Calculated properties

Task: estimate the r2SCAN shifted to the HSE06 gap result for As1 O4 Pd1 (space group C2/c, #15).
Answer: RI at 589 nm (vibration direction 19° from a) 2.31, index of refraction for b-polarized light (589 nm) 2.68 and refractive index n for 589 nm light polarised at 25° to the c axis 3.80

Q: What does r2SCAN+U give for Ba2 O6 Sc1 W1 (space group R-3m, #166)?
A: The formation energy per atom is -3.2 eV atom⁻¹.

Q: What does r2SCAN+rVV10 give for Fe(110) grown on Y2C3(110)?
A: The ideal work of separation (W_sep) is 2.51 J m-2, the minimum interfacial distance is 1.85 Å and the work function of the film minus that of the substrate is 1.86 eV.

Q: What does r2SCAN give for B2 Nb3 (space group P4/mbm, #127)?
A: The root-mean-square displacement of Nb along one axis at 298 K is 0.046 Å and the root-mean-square displacement of B along one axis at 298 K is 0.064 Å.

Task: estimate the HSE06 result for the Ni_Zn defect in Ag1 Ga1 O4 Zn2 (space group I-42m, #121).
Answer: transition level ε(+/0) measured from the VBM 0.25 eV and transition level ε(+/0) measured down from the CBM 1.39 eV

Task: estimate the r2SCAN result for In2Al3As3Bi2 (space group Imm2).
Answer: volume 28 Å3/atom

Task: estimate the r2SCAN+rVV10 result for the Li2SiO3(100)–Tl(0001) interface (remark: this method failed a lab check: a work of adhesion's change between two substrates).
Answer: separation work 0.31 J m-2, effective work of adhesion min(W_sep, 2γ_metal) 0.31 J m-2 and contact angle (CA) 110 degrees

Task: estimate the PBEsol result for Ag2 Ba1 S4 Sn1 (space group I222, #23) (-1.2% uniaxial deformation along [010]).
Answer: frequency of the lowest Γ-point optical mode (negative values denote imaginary frequencies) 43.68 cm-1

Task: estimate the HSE06 result for the neutral Vac_Zr defect in Ga3 Pt1 Zr2 (space group P63/mmc, #194) (36 atoms per supercell).
Answer: DOS within ~0.4 eV of E_F 0.551 states/eV per atom

Task: estimate the SevenNet-0 (machine-learned potential) result for Ge1 La1 Ru2 Si1 (space group I4mm, #107).
Answer: formation energy per atom -0.8 eV atom⁻¹

Q: What does r2SCAN give for the C_i defect in La3 Mg5 (space group Cmmm, #65)?
A: The single-atom carbon binding energy in the host is 0.12 eV, the relaxation volume of one C interstitial is -21.0 Å3 and the change in total cell magnetisation on addition of one carbon atom is 0.00 μ_B.

Q: What does HSE12s give for the O6 Pb1 Ra1 Te1(11-20) surface (space group P312, #149) (11.0 Å thick)?
A: The calculated minimum direct energy gap is 3.455 eV.

Q: What does r2SCAN give for the La_In defect in In2O3 glass (mean over sites, Fermi level at the valence band's top, against double hcp La and tetragonal In) (remark: the same calculation in HSE06 failed its lab check; a learned potential made the glass)?
A: The defect formation energy (q = +1) is -4.29 eV and the defect formation energy (q = 0) is -4.24 eV.

Task: estimate the r2SCAN+rVV10 result for Ni3P(110) grown on ZrSi(111), coincidence cell 3.
Answer: ideal work of separation (W_sep) 2.98 J m-2, minimum interfacial distance 2.15 Å and work function of the film minus that of the substrate 0.667 eV

Q: What does ensemble Monte Carlo (on r2SCAN's valleys corrected by HSE06, with an input set by hand) give for chalcopyrite copper gallium telluride (bands: hse06, direction: fastest, kelvin: 300, field: 20, length: 50, height: 0.45, screening: 0.0275) (remark: with an input chosen by hand)?
A: The electron v_avg from x = 0 to 50 nm under an applied field of 20 kV/cm is 1.61 10⁷ cm/s and the Monte Carlo electron mobility along the field is 1800 cm²/Vs.

Q: What does r2SCAN give for Ag1 As1 O6 Te1 (space group P-31c, #163) (at T = 600 K)?
A: The lattice thermal conductivity (k_L) is 2.2 W/m·K, the κ_lat without phonon-isotope scattering is 2.2 W/m·K, the κ_lat (grain size 100 nm) is 2.1 W/m·K, the lattice heat diffusivity is 0.76 mm²/s, the C_V is 2.94 MJ/(m³ K) and the anharmonic phonon line width in % of frequency (heat-capacity-weighted average) is 3.5.

Q: What does r2SCAN + spin-orbit coupling give for holes in PbGaO(BO3) (space group Pnma)?
A: The thermopower S with 1e+18 carriers/cm³ at 600 K is 702 uV/K, the thermopower S with 1e+19 carriers/cm³ at 600 K is 503 uV/K, the thermopower S with 1e+20 carriers/cm³ at 600 K is 306 uV/K and the thermopower S with 1e+21 carriers/cm³ at 600 K is 118 uV/K.

Q: What does HSE06 + spin-orbit coupling give for conduction-band electrons in WS2 (tungsten disulfide) (space group P-6m2, #187)?
A: The thermopower S with 1e+18 carriers/cm³ at 900 K is -746 uV/K, the thermopower S with 1e+19 carriers/cm³ at 900 K is -548 uV/K, the thermopower S with 1e+20 carriers/cm³ at 900 K is -351 uV/K and the thermopower S with 1e+21 carriers/cm³ at 900 K is -164 uV/K.

Q: What does r2SCAN give for Y3Zr3CuTe2 (space group P-62m)?
A: The V_zz(Cu) is -2.78 ×10²¹ V/m², the asymmetry parameter of the electric field gradient at Cu is 0.00, the magnitude of the Cu quadrupole coupling constant is 14.8 MHz, the highest Cu NQR frequency is 7.39 MHz, the V_zz(Te) is -8.77 ×10²¹ V/m² and the asymmetry parameter of the electric field gradient at Te is 0.00.

Task: estimate the PBEsol on HSE06 bands + spin-orbit coupling result for holes in cubic BAs (space group F-43m).
Answer: total density-of-states effective mass at 300 K 0.55 m_0, effective DOS N_eff (T = 300 K) 1.0 ×10¹⁹ per cm³, modelled thermoelectric power at 1 × 10¹⁸ carriers/cm³ and 300 K 360 uV/K, highest model-predicted power factor (PF) at 300 K 100 μW/(cm K²), high-frequency dielectric constant 8.80 and total dielectric constant (electronic + ionic) 8.9

Q: What does r2SCAN give for AlSiScTiON glass (19.2 at.% Al, 16 at.% Si, 2.4 at.% Sc, 2.4 at.% Ti, 42 at.% O and 18 at.% N) (remark: a learned potential made the glass)?
A: The ΔE_form is -2.464 eV atom⁻¹.

Q: What does r2SCAN give for LaTcRhSi2 (space group I-4m2)?
A: The ⟨q_Bader⟩(La) is 1.58 e, the ⟨q_Bader⟩(Tc) is -0.65 e, the ⟨q_Bader⟩(Rh) is -1.08 e and the ⟨q_Bader⟩(Si) is 0.07 e.

Q: What does PET-OMat-S (machine-learned potential) give for HfNbInAl (space group P4mm)?
A: The frequency of the lowest Γ-point optical mode (negative values denote imaginary frequencies) is 82.21 cm-1.

Task: estimate the PBE0 result for Sn1 Te4 Zn2 (space group I-42m, #121).
Answer: volume 33 Å3/atom